DFT results

We ran HSE on a strontium-for-rubidium substitution (SrRb) in RbTi2Br9 [P2/c] (remark: further charges may be stable) and found that its transition level above valence band (+1/0) is 1.73 eV and its transition level below conduction band (+1/0) is 0.96 eV.
We ran r²SCAN on Tl3PbCd2F9 [P-3m1] and found that its energy above hull is 40 meV/atom, its cohesive energy is 3.50 eV/atom, its density is 7.17 g/cm³ and its formation energy with spin-orbit coupling is -2.163 eV/atom.
We ran r2SCAN+D3(BJ) on MoVS4 [P2/m] and found that its lowest optical phonon at the zone centre (negative if imaginary) is 90.21 cm⁻¹.
We ran r2SCAN with HSE06 band edges on a potassium-for-barium substitution (KBa) in BaSr3O4 [Cmmm] (optimal growth conditions for forming the defect) (remark: further charges may be stable) and found that its formation energy with Fermi level at valence band top (charge -1) is 1.26 eV.
When Sc6FeTe2 [P-62m] is calculated with r²SCAN, the volume is 22.0 Å³ per atom.
We ran r2SCAN+rVV10 shifted to the HSE06 gap on spinel Y2CdS4 and found that its refractive index at long wavelengths is 2.33, its electronic permittivity is 5.45, its refractive index at 589 nm is 2.50, its onset of direct absorption at 1 per μm is 2.44 eV, its calculated onset above band gap is 0.34 eV and its onset of direct absorption at 10 per μm is 3.84 eV.
We ran vdW-DF3-opt1 on HfW3C2As2 [P3m1] (remark: doubtful: it includes the strain energy of another functional's geometry) and found that its formation energy is -0.20 eV per atom.
When CuGaSnSeS3 [P1] is calculated with HSEsol, the calculated band gap is 2.00 eV.